DFT results

At the LAK level, the neutral point defect Mo$_{\mathrm{Sn}}$ (site 1 of 2) in MoNbS$_{8}$Sn$_{2}$ (Pmm2) (24-atom cell) shows a density of states within about 0.4 eV of the Fermi energy of 0.373 states/eV per atom.

According to hybrid DFT (HSE06), ZrTi3B2 (P-1) has a density of states within about 0.4 eV of the Fermi energy of 0.441 states/eV per atom.

At the hybrid DFT (HSE06) level, N$_{5}$NbTi$_{3}$Zr (R3m) shows a density of states within about 0.4 eV of the Fermi energy of 0.333 states/eV per atom.

At the DFT-PBEsol level, Ru substituting for Co (next to 4 Co and 8 Fe) in Fe4Co3Pd (I4/mmm) (1 in 12) shows a density of states within about 0.4 eV of the Fermi energy of 0.900 states/eV per atom, a spin polarization ratio near the Fermi energy of -51.81 %, a total magnetization of the cell of 65.47 μB and a highest spin moment of any atom of 2.823 μB.

According to OFR2, AsBa$_{2}$ (I4/mmm) has a density of states within about 0.4 eV of the Fermi energy of 0.572 states/eV per atom.

According to DFT (r2SCAN), Cu$_{2}$P$_{5}$SbTi$_{4}$ (Fmm2) has a density of states within about 0.4 eV of the Fermi energy of 0.524 states/eV per atom and a highest Γ-point phonon frequency of the simulation cell of 345.6 cm⁻¹.

According to HISS, CuNb$_{2}$Ru$_{6}$Ta$_{3}$ (P4mm) has a density of states within about 0.4 eV of the Fermi energy of 0.269 states/eV per atom.

According to OFR2, Ge3TaC (Pm-3m) has a density of states within about 0.4 eV of the Fermi energy of 0.749 states/eV per atom.

At the DFT-PBEsol level, Zn substituting for Pd in Y2CoPdC (P4/mmm) (1 in 6) shows a density of states within about 0.4 eV of the Fermi energy of 0.483 states/eV per atom.

According to rVV10, Hf substituting for Zr in ZrTiSe4 (P2/m) (1 in 4) has a density of states within about 0.4 eV of the Fermi energy of 0.306 states/eV per atom.

At the DFT (r2SCAN) level, the point defect Ni$_{\mathrm{Pt}}$ in BaP$_{2}$Pt (P2/m) (1 in 8) shows a density of states within about 0.4 eV of the Fermi energy of 0.127 states/eV per atom.

According to DFT-PBEsol, Mg$_{4}$NbO$_{2}$S$_{3}$ (Cm) has a density of states within about 0.4 eV of the Fermi energy of 0.423 states/eV per atom and a highest Γ-point phonon frequency of the simulation cell of 452.8 cm⁻¹.

At the DFT (LDA) level, ZrNbC (P3m1) (1 + 1 superlattice) shows a density of states within about 0.4 eV of the Fermi energy of 0.813 states/eV per atom.

According to r2SCAN+rVV10, Cu$_{3}$NiRu$_{2}$W$_{2}$ (Pmmm) has a density of states within about 0.4 eV of the Fermi energy of 0.716 states/eV per atom.